cubic La3YO6 [Ia-3], mobile electrons by HSE06 with spin–orbit coupling -> thermopower at room temperature for a doping level of 1e+18 cm⁻³ -428 uV/K, thermopower at room temperature for a doping level of 1e+19 cm⁻³ -236 uV/K, thermopower at room temperature for a doping level of 1e+20 cm⁻³ -82 uV/K, thermopower at room temperature for a doping level of 1e+21 cm⁻³ -20 uV/K
CoBeB [Cc] by r2SCAN -> cell volume per atom 7.6 Å³ per atom
HfNbBi [C2/m] by r2SCAN -> volume-normalized absorption cross section of a small nanosphere in water (400–700 nm) 11 μm²/μm³, volume-normalized absorption cross section of a small nanosphere in water (700–1350 nm) 4.4 μm²/μm³
trigonal SrCoRuO6 [P312], (10-11) facet, terminated by 2 O over Co, from the bulk band edges by r²SCAN+U -> CBM depth below vacuum 6.04 eV
orthorhombic Pd4InSi [Pnma] by r2SCAN -> density of states at the Fermi level 0.31 per eV per atom
monoclinic CaPbAc2O6 [P21/c] by r2SCAN -> average electron effective mass 0.60 m₀
Cs3Sc2ThTe6 [C2/m] by r²SCAN+rVV10 -> density of states at the Fermi level 0.47 per eV per atom
MgZnO2 [C222] by r2SCAN -> lowest ω_opt(Γ) (< 0 if imaginary) 133.2 cm-1, average κL at room temperature 27.90 W m-1 K-1, directionally averaged lattice thermal conductivity at room temperature without isotope scattering 29.65 W m-1 K-1